Simulation summary

Compound, Symmetry, Case, Theory, Remark, "κ_l,avg (HSE06, T = 300 K) [W/m·K]", "Lattice thermal conductivity along the least conductive direction at room temperature (BTE, HSE06) [W/m·K]", Anisotropy factor κ_lat(max)/κ_lat(min) at room temperature from the BTE with the HSE06 hybrid functional
Ba2CuWO6, C2/m, temperature: 300, Boltzmann equation in the hybrid HSE06, without scattering by spins, 1.68, 1.48, 1.26